Calculated properties

With r2SCAN, we obtain for Zr$_{2}$(CN$_{2}$)N$_{2}$(21$\bar{3}$0) [P6$_{3}$/mmc] a γ$_{surf}$ of 1.24 J/m2. Calculations on Mo$_{3}$Ir$_{5}$(1 0 0) [Amm2] with r2SCAN yield a γ$_{surf}$ of 2.73 J/m2. Calculations on C$_{2}$H$_{4}$LiO$_{5}$P(0 0 1) [P2$_{1}$/c] (H termination above LiO) with r2SCAN+rVV10 yield a γ$_{surf}$ of 0.46 J/m2. Calculations on MoMnAs$_{2}$(0 1 0) [Pmn2$_{1}$] (As termination above MoMn) with r2SCAN yield a γ$_{surf}$ of 1.31 J/m2. With r2SCAN, we obtain for the (1-11) surface of Bi4MnFe3O12 [P1] a γ$_{surf}$ of 0.79 J/m2. Calculations on the (101) surface of NaCu2PSe4 [I-42m] with r2SCAN (remark: may be polar) yield a γ$_{surf}$ of 0.38 J/m2. With r2SCAN, we obtain for Ca$_{3}$Al$_{2}$Te$_{2}$O$_{12}$(1 1 $\bar{1}$) [P1] (remark: may be polar) a γ$_{surf}$ of 1.44 J/m2. With PBEsol, we obtain for Ti$_{5}$N$_{2}$(5 1 0) [C2/c] a γ$_{surf}$ of 2.39 J/m2. With r2SCAN, we obtain for K$_{2}$WO$_{4}$(2 0 $\bar{1}$) [C2/m] a γ$_{surf}$ of 0.25 J/m2. With r2SCAN, we obtain for Sc$_{3}$IrGa$_{5}$(10$\bar{1}$0) [P$\bar{6}$2m] (22.8-Å-thick slab) a γ$_{surf}$ of 1.62 J/m2. With r2SCAN, we obtain for Al$_{5}$O$_{8}$(10$\bar{1}$0) [P6$_{3}$mc] (a half layer of O termination above O) a γ$_{surf}$ of 1.29 J/m2. With HSE06, we obtain for CoNi$_{2}$Zn(1 0 0) [I4/mmm] (3.5-Å-thick slab) (remark: doubtful: it includes the strain energy of another functional's geometry) a γ$_{surf}$ of 1.50 J/m2. Calculations on BaGe$_{5}$(0 0 1) [Imma] with r2SCAN yield a γ$_{surf}$ of 0.44 J/m2. With r2SCAN, we obtain for MoIrPt$_{7}$(0 1 1) [Fmm2] a γ$_{surf}$ of 2.23 J/m2. With r2SCAN, we obtain for PtAgBi$_{2}$(0001) [P$\bar{3}$m1] a γ$_{surf}$ of 0.67 J/m2. Calculations on Ru$_{4}$ZnGa$_{2}$Sn(1 1 1) [P4/mmm] with r2SCAN+rVV10 yield a γ$_{surf}$ of 2.08 J/m2. Calculations on Hg$_{8}$Cd$_{7}$PdO$_{16}$(0 1 0) [C2/m] with PBEsol yield a γ$_{surf}$ of 0.52 J/m2. Calculations on alpha-MgAgSb(1 0 0) with r2SCAN (remark: may be polar) yield a γ$_{surf}$ of 0.63 J/m2. With r2SCAN, we obtain for the (11-20) surface of Ba4Zn4Ge19 [R3c] a γ$_{surf}$ of 0.79 J/m2. Calculations on the (10-11) surface of PrPtSn [P-62m] with r2SCAN yield a γ$_{surf}$ of 1.15 J/m2. Calculations on the (001) surface of Co2Pd3Ni4 [C2/m] (11.0 Å film) with HSE12 (remark: doubtful: it includes the strain energy of another functional's geometry) yield a γ$_{surf}$ of 1.24 J/m2. With r2SCAN+rVV10, we obtain for the (101) surface of P4S3I2 [Pnma] a γ$_{surf}$ of 0.14 J/m2. With r2SCAN, we obtain for L10 PdAg(1 0 0) [P4/mmm] a γ$_{surf}$ of 1.39 J/m2. Calculations on PbPt$_{6}$O$_{8}$(2 1 1) [Pm$\bar{3}$] with r2SCAN yield a γ$_{surf}$ of 1.25 J/m2. With r2SCAN, we obtain for the (21-30) surface of MoReB4 [P-6m2] a γ$_{surf}$ of 3.47 J/m2. With r2SCAN+rVV10, we obtain for Li$_{4}$CdTe$_{3}$(3 1 1) [C222$_{1}$] a γ$_{surf}$ of 0.37 J/m2. With r2SCAN, we obtain for GaO(1 1 0) [Imm2] a γ$_{surf}$ of 1.06 J/m2. Calculations on the (0001) surface of Li4Zn3S5 [R3m] with r2SCAN (remark: may be polar) yield a γ$_{surf}$ of 0.66 J/m2. With r2SCAN, we obtain for the (100) surface of CuSbSe2 [Cmc21] a γ$_{surf}$ of 0.23 J/m2. With r2SCAN, we obtain for Ge$_{2}$Ta$_{2}$O$_{9}$(0 1 0) [C2/c] a γ$_{surf}$ of 1.02 J/m2. With r2SCAN, we obtain for LaPtGe(1 1 2) [I4$_{1}$md] a γ$_{surf}$ of 1.01 J/m2. Calculations on Y$_{4}$SnC$_{2}$Bi(11$\bar{2}$0) [P$\bar{6}$m2] (5.4-Å-thick slab) with r2SCAN yield a γ$_{surf}$ of 1.31 J/m2.